Computed values

We ran DFT (r2SCAN) on monoclinic Sr₃Ni₄Zn₂ (C2/m) and found that its stiffness matrix element C11 is 90.0 GPa, its stiffness matrix element C12 is 29.0 GPa, its stiffness matrix element C13 is 29.2 GPa, its stiffness matrix element C22 is 120 GPa, its stiffness matrix element C23 is 37.7 GPa and its stiffness matrix element C33 is 73.6 GPa.
We ran r2SCAN+SOC on tetragonal YIrSi₃ (I4mm) (remark: The undoped crystal's own electrons and holes change the coefficient by 10 μV/K or more up to 10²¹ per cm³ at 300 K, up to 10²¹ at 600 K and up to 10²¹ at 900 K, and the second set's often at heavier doping and lower temperature too. Those values hang on the overlap, and on giving electrons and holes the same relaxation time. HSE06 gives these bands no gap) and found that its intrinsic Seebeck coefficient at 300 K with DOS scattering is 8 μV/K, its intrinsic Seebeck coefficient at 600 K with DOS scattering is 11 μV/K and its intrinsic Seebeck coefficient at 900 K with DOS scattering is 14 μV/K.
When orthorhombic NiPd₄Au₂ (Cmmm) is calculated with DFT (r2SCAN), the (ρλ)_max (worst transport axis) is 16.6 ×10⁻¹⁶ Ω m².
We ran hybrid DFT (HSE06) on triclinic Li₉CrN₅ (P1̄) and found that its calculated VBM–CBM gap is 2.24 eV.
When cyclododecasulfur (sulphur) (biaxial ε∥ = +2.4%, (010) plane) is calculated with rev-vdW-DF2, the ΔE vs. the undeformed cell is 1.448 meV/atom and the mean in-plane normal stress in the tension-positive convention is 0.451 GPa.
We ran r2SCAN+U shifted to the HSE06 gap on rhombohedral cobalt orthotellurate (Co₃TeO₆) (R3) and found that its calculated blueshift of the absorption onset from the bandgap is 0.64 eV, its photon energy hν at the 10 per micron onset of direct absorption is 4.28 eV, its α_dir(589 nm) is 0.00 per μm and its theoretical maximum power conversion efficiency of a 0.5 μm thick solar cell from direct absorption is 2.7 %.
We ran r2SCAN+rVV10 on the point defect V_In× in orthorhombic BiInTe (Pnma) (In-rich chemical potentials) and found that its E_f is 2.14 eV.
We ran rVV10 on the point defect V_Te× (site 1 of 5) in triclinic TiMo₃Se₃Te₅ (P1) (relative to the pure elements, supercell of 24 atoms) (remark: doubtful: it relaxed to a cell whose proportions differ from the given one's by over 8%) and found that its E_f is 2.66 eV.